Calculated properties

Task: estimate the r²SCAN result for Ca6AuN3 in P21/m, no. 11.
Answer: average Bader volume of Ca 15.6 Å³, average Bader volume of Au 47.2 Å³ and average Bader volume of N 22.0 Å³

Task: estimate the r²SCAN result for Cs3PdF6 in P4/mnc, no. 128.
Answer: average Bader volume of Cs 35.4 Å³, average Bader volume of Pd 12.4 Å³ and average Bader volume of F 16.2 Å³

Task: estimate the r²SCAN result for Mn2Pd5Pt2 in P-1, no. 2.
Answer: average Bader volume of Mn 10.5 Å³, average Bader volume of Pd 15.4 Å³ and average Bader volume of Pt 18.2 Å³

Q: What does r²SCAN+rVV10 give for C6H11N3O3 in P21, no. 4?
A: The average Bader volume of C is 7.7 Å³, the average Bader volume of H is 5.2 Å³, the average Bader volume of O is 17.2 Å³ and the average Bader volume of N is 13.2 Å³.

Q: What does r²SCAN+rVV10 give for SrErCuTe3 in Cmcm?
A: The average Bader volume of Sr is 20.3 Å³, the average Bader volume of Er is 16.4 Å³, the average Bader volume of Cu is 16.0 Å³ and the average Bader volume of Te is 40.3 Å³.

Q: What does r²SCAN give for MgNiBi in P4/nmm?
A: The average Bader volume of Mg is 6.5 Å³, the average Bader volume of Ni is 17.2 Å³ and the average Bader volume of Bi is 35.3 Å³.

Q: What does r²SCAN+rVV10 give for CuAuSe2 in C2/m, no. 12?
A: The average Bader volume of Cu is 12.9 Å³, the average Bader volume of Au is 23.6 Å³ and the average Bader volume of Se is 22.9 Å³.

Q: What does r²SCAN give for MgWB4 in P6/mmm, no. 191?
A: The average Bader volume of Mg is 4.9 Å³, the average Bader volume of W is 12.1 Å³ and the average Bader volume of B is 9.3 Å³.

Q: What does r²SCAN+U give for CdNpF6 in Fm-3m, no. 225?
A: The average Bader volume of Cd is 14.5 Å³, the average Bader volume of Np is 17.0 Å³ and the average Bader volume of F is 17.6 Å³.

Q: What does r²SCAN+rVV10 give for niobium trisulfide-I?
A: The average Bader volume of Nb is 12.2 Å³ and the average Bader volume of S is 21.6 Å³.

Q: What does r²SCAN give for NbPd6Ag5 in Cmmm, no. 65?
A: The average Bader volume of Nb is 12.9 Å³, the average Bader volume of Pd is 16.7 Å³ and the average Bader volume of Ag is 15.8 Å³.

Q: What does r²SCAN give for Ti6O in P-31c?
A: The average Bader volume of Ti is 16.1 Å³ and the average Bader volume of O is 9.7 Å³.